- ScGaAl (space group P4/nmm): vdW-DF-cx unit cell volume 108.3 Å³, number of atoms in the cell 6
- K2Mn(SO4)2·2H2O (space group P-1): r²SCAN+U unit cell volume 450.3 Å³, number of atoms in the cell 38
- Hf2Co3Si4 (space group Pbcn): DFT-r2SCAN cell volume V (36 atoms) 468.0 Å³, volume per atom 13.00 Å³
- Ti3Co3GeSi2 (space group P-6): DFT-PBEsol unit cell volume 115.1 Å³, number of formula units Z 1, volume per atom 12.79 Å³
- InGaP2O8 (space group C2): DFT-HSE06 volume of the conventional unit cell 379.3 Å³, number of formula units Z 2
- NH4Mo2F13 (space group P1): r²SCAN+rVV10 unit-cell volume (20 atoms) 226.6 Å³
- AgMgCl3 (space group R-3): vdW-DF3-opt2 cell volume (hexagonal axes) 657.3 Å³, number of atoms in the cell 30, volume per atom 21.91 Å³
- CuNb4Se8 (space group C2/m): r²SCAN+rVV10 cell volume V (Z = 2) 534.6 Å³
- TiRhCu4 (space group F-43m): DFT-PBEsol volume of the unit cell (24 atoms) 296.5 Å³
- HfPtPb (space group Cmcm): r²SCAN+rVV10 unit cell volume 267.6 Å³, number of atoms in the cell 12, volume per atom 22.30 Å³
- Au2GaAlO4 (space group Pnnm): PET-OMAD-S (machine-learned potential) unit-cell volume 184.0 Å³, number of formula units Z 2
- MgCu4P2 (space group P42/mnm): DFT-PBEsol volume of the unit cell 186.5 Å³, number of atoms in the cell 14, volume per atom 13.32 Å³
- IrPtB (space group Fdd2): DFT-r2SCAN cell volume 600.0 Å³, number of atoms in the cell 48
- GeO2 (space group Fm-3m): DFT-PBE cell volume 112.8 Å³, number of formula units Z 4, volume per atom 9.400 Å³
- SrNd2O4 (space group Fd-3m): DFT-r2SCAN volume of the unit cell 1045 Å³, number of formula units Z 8, volume per atom 18.66 Å³
- Ga2AlAs2Sb (space group Cm): PET-MAD-S 1.6 (machine-learned potential) conventional cell volume 595.4 Å³, number of atoms in the cell 24